Calculated properties

| crystal | symmetry | system | method | remark | result | experiment |
|---|---|---|---|---|---|---|
| ScZrRuRh | F-43m, No. 216 | - | HSE06 hybrid DFT | - | formation enthalpy -1.03 eV atom⁻¹ | - |
| Tm6Mn23 | Fm-3m | - | r2SCAN meta-GGA | - | mean atoms-in-molecules (AIM) basin volume for Tm 18.9 Å³; mean atoms-in-molecules (AIM) basin volume for Mn 16.8 Å³ | - |
| TmWO4Cl | P-1, No. 2 | - | r2SCAN meta-GGA | without LO-TO splitting | highest-frequency Γ mode without LO–TO splitting 1004 1/cm | - |
| EuBr2·H2O | Pnma | - | r2SCAN shifted to the HSE06 gap | - | static index of refraction (electronic only) 1.79; electronic contribution to the dielectric constant 3.22; refractive index at 589 nm 1.83; Δn (long-wavelength limit) 0.026; Δn at 589 nm 0.032; Abbe number (νd) 32 | - |
| TaMo3Se2S6 | Pmm2 | - | r2SCAN+rVV10 | - | calculated band-gap energy (incl. SOC) 0.00 eV | - |
| PuTcB2 | Pnma, No. 62 | - | r2SCAN meta-GGA | - | Fermi-level density of states g(EF) in the presence of SOC 0.43 per eV per atom | - |
| CrRhIr3 | Cm | - | r2SCAN meta-GGA | - | density of states at the Fermi level 0.83 per eV per atom | - |
| Zr3S2Se4 | P-3m1 | - | LAK | - | calculated direct band gap 1.101 eV | - |
| Bi2Te2O7 | C2/m | - | HSE06 hybrid DFT | - | average distance from Bi to its 6 nearest neighbors 2.378 Å | - |
| TlInS | Cmcm, No. 63 | - | r2SCAN meta-GGA | - | lattice parameter a 3.963 Å; unit cell dimension b 13.91 Å; c-axis lattice parameter 6.202 Å; crystallographic density Dx 6.824 g/cm^3; mean distance to the closest neighbouring atom 2.768 Å; shortest center-to-vertex distance in the S coordination polyhedron 2.596 Å | - |
| α-CaF2 | - | +3% biaxial (110) strain at constant perpendicular cell length | HSE03 | - | calculated Eg 8.68 eV | unstrained CaF2 (Fm-3m): band gap 12.0 eV (298 K) |
| amorphous HfO2 | - | interstitial Al, mean over sites | HSE06 hybrid DFT | this method failed its lab check; a learned potential made the glass | effective correlation energy U for charge state +2 -0.50 eV | - |
| La3NiBi | Pnma, No. 62 | - | r2SCAN+rVV10 | - | average volume per atom 30.4 Å³/atom | - |
| Sr3Ga2 | C2/c | - | r2SCAN meta-GGA | - | Ga-site Vzz -4.63 ×10²¹ V/m²; η of the EFG at Ga 0.57; magnitude of CQ(Ga) 19.1 MHz; Ga NQR frequency ν_NQR (highest line) 10.1 MHz | - |
| ordered AlSb0.5As0.5 | R3m, No. 160 | - | r2SCAN+rVV10 | - | formation enthalpy -0.38 eV atom⁻¹ | - |
| V2CH(01-13) slab | P-3m1, No. 164 | - | r2SCAN meta-GGA | - | WF 3.90 eV | - |